Simulation summary

* A15 Ta3Sn: HSE06 hybrid DFT conventional cell volume 148.4 Å³, number of formula units Z 2, volume per atom 18.55 Å³
* MgSn2Sb2 (P-3m1): r2SCAN+rVV10 volume of the unit cell (65 atoms) 1818 Å³
* TiSiOF6 (Cc, no. 9): r2SCAN+rVV10 unit cell volume 468.4 Å³, number of atoms in the cell 36, volume per atom 13.01 Å³
* PbSnO3 (C2/m): r2SCAN meta-GGA cell volume V (20 atoms) 311.4 Å³
* BaMnSbF (P4/nmm, no. 129): r2SCAN+U volume of the unit cell (8 atoms) 201.5 Å³
* lead sulfide (Pb6S5) (C2/m, no. 12): r2SCAN+rVV10 cell volume 599.3 Å³, number of atoms in the cell 22, volume per atom 27.24 Å³
* fcc gold: vdW-DF3-opt2 unit cell volume (4 atoms) 69.92 Å³
* intermetallic GaIn2 (Fm-3m, no. 225): PET-OMat-S (machine-learned potential) unit cell volume 324.6 Å³, number of atoms in the cell 12
* intermetallic SrAg2GaSn (I4mm, no. 107): r2SCAN meta-GGA cell volume V 236.8 Å³, number of formula units Z 2
* intermetallic TaW3Cu2 (Cmmm, no. 65): r2SCAN meta-GGA cell volume V 179.1 Å³, number of formula units Z 2, volume per atom 14.92 Å³
* intermetallic CoPd2Ni4 (R3m, no. 160): DFT (PBEsol) unit cell volume (hexagonal axes) 247.7 Å³, number of formula units Z 3
* MgZn3Te4 (I-42m): DFT (PBEsol) volume of the unit cell 468.2 Å³, number of atoms in the cell 16
* Ta2NbCN2 (Imm2, no. 44): PET-OMat-S (machine-learned potential) unit cell volume (Z = 4) 282.5 Å³
* intermetallic Ag2Cu (I4/mmm, no. 139): r2SCAN+D3(BJ) cell volume V (6 atoms) 90.17 Å³, volume per atom 15.03 Å³
* Ni2MoO6 (P-31m): r2SCAN+U volume of the unit cell 175.0 Å³, number of atoms in the cell 18
* orthorhombic La2CoO4: r2SCAN+U cell volume V 390.0 Å³, number of formula units Z 4
* Cu2MgSiSe4 (I-42m, no. 121): DFT (PBEsol) unit cell volume (16 atoms) 345.0 Å³, volume per atom 21.56 Å³
* Hg2Cd2O3Te (P4/mmm, no. 123): DFT (PBEsol) cell volume V (Z = 1) 144.5 Å³
* Fe(SO4)F (C2/c): r2SCAN+U conventional cell volume 332.1 Å³, number of formula units Z 4
* bismuth tellurobromide (P21/m, no. 11): PET-MAD-S 1.6+D3(BJ) (machine-learned potential) unit-cell volume (6 atoms) 213.4 Å³
* niobium tungsten titanium oxide (Nb2WTiO8) (Pmmm, no. 47): PET-OMat-S (machine-learned potential) unit cell volume (Z = 1) 143.7 Å³
* gold aluminum sulfide (AuAlS2) (P42/m, no. 84): r2SCAN meta-GGA unit cell volume (Z = 2) 215.8 Å³
* HfZrB (P2/m): r2SCAN meta-GGA unit-cell volume (12 atoms) 198.8 Å³
* hafnium silver tin nitride (Hf4AgSnN2) (P-6m2, no. 187): OFR2 volume of the conventional unit cell (Z = 1) 127.9 Å³